formula; symmetry; case; theory; remark; result
Zr33.33O66.67 glass (at.%); -; Sr at the Zr position, avg. over sites; r2SCAN meta-GGA; "the same calculation in HSE06 failed its lab check; a learned potential made the glass"; "transition level above valence band (0/-1) 1.18 eV; transition level above valence band (-1/-2) 0.53 eV; transition level above valence band (0/-2) 0.85 eV"
Nb2Se9; P-1, no. 2; N at the Se position, Wyck. 2i, x/a = 0.08, y/b = 0.84, z/c = 0.17; HSE06 hybrid DFT; -; "transition level above valence band (+1/0) 0.41 eV; transition level below conduction band (+1/0) 1.07 eV; transition level above valence band (0/-1) 1.12 eV; transition level below conduction band (0/-1) 0.36 eV"
ordoñezite (zinc antimonate); -; Li at the Zn position; r2SCAN with HSE06 band edges; further charges may be stable; "transition level above valence band (0/-1) 0.57 eV; transition level below conduction band (0/-1) 2.19 eV"
SrSeO3; P21/c; interstitial H; r2SCAN+rVV10 with HSE06 band edges; further charges may be stable; "transition level above valence band (+1/-1) 3.31 eV; transition level below conduction band (+1/-1) 2.58 eV"